cubic Nb6WSi (No. 200) | PBEsol | minimum optical phonon frequency ω_min at the Γ point (imaginary modes negative): 125.9 cm^-1
tetragonal LaSc2Cu (No. 99), on the lattice of LaY2Cu | HSE06 | minimum optical phonon frequency ω_min at the Γ point (imaginary modes negative): 58.08 cm^-1